Computed values

C₂₁H₁₄N₂O₃ (P2₁) by r2SCAN+rVV10 → mean Bader atomic volume of carbon 10.1 Å3, mean Bader atomic volume of hydrogen 6.5 Å3, mean Bader atomic volume of oxygen 15.9 Å3, mean Bader atomic volume of nitrogen 13.9 Å3
YBi₂Cu₂O₄Se₂ (I4/mmm) by r2SCAN → mean Bader atomic volume of yttrium 12.0 Å3, mean Bader atomic volume of bismuth 20.4 Å3, mean Bader atomic volume of copper 12.9 Å3, mean Bader atomic volume of oxygen 13.4 Å3, mean Bader atomic volume of selenium 26.7 Å3
yttrium niobium manganese silicide (Y₂NbMnSi₂) (P-4m2) by r2SCAN → mean Bader atomic volume of yttrium 17.2 Å3, mean Bader atomic volume of niobium 17.1 Å3, mean Bader atomic volume of manganese 14.8 Å3, mean Bader atomic volume of silicon 27.1 Å3
monoclinic indium tantalate by r2SCAN → mean Bader atomic volume of indium 11.4 Å3, mean Bader atomic volume of tantalum 9.2 Å3, mean Bader atomic volume of oxygen 13.0 Å3